formula	space group	functional	remark	result
K2Mg2PBi	P4mm	r²SCAN+D4	-	theoretical lowest direct band-gap energy E_dir 1.214 eV
SnSi5C6	C222, No. 21	r²SCAN+rVV10	-	electron effective mass m* 0.31 m_0
melt-quenched amorphous Ti0.57Te0.43O2	-	r²SCAN+rVV10	a learned potential made the glass; this method failed its lab check; its conductivities tend to be low	Allen-Feldman thermal conductivity at 600 K 0.889 W/(m K)
TeOF2	P2_1, No. 4	r²SCAN+rVV10	-	avg. on-site spring constant k of Te 434 N/m; avg. on-site spring constant k of O 264 N/m; avg. on-site spring constant k of F 106 N/m
TbAgAs2	Pnma, No. 62	r²SCAN	-	optical absorption per unit volume of a small spherical particle in water between 400 and 700 nm 13 μm²/μm³; optical absorption per unit volume of a small spherical particle in water between 700 and 1350 nm 3.6 μm²/μm³
Sm3Co11B4	P6/mmm, No. 191	r²SCAN	4f moments left out	logarithmic derivative of the magnetic moment with respect to volume 1.36; B 173 GPa
BaCa2PSb	P4mm	r²SCAN	-	mean atomic volume 38.3 A^3/atom
CoFe2Se4	C2/m, No. 12	r²SCAN	-	Co 3d PDOS at EF (states/eV/Co atom) 0.59; Fe 3d PDOS at EF (states/eV/Fe atom) 0.42; Se 4p PDOS at EF (states/eV/Se atom) 0.21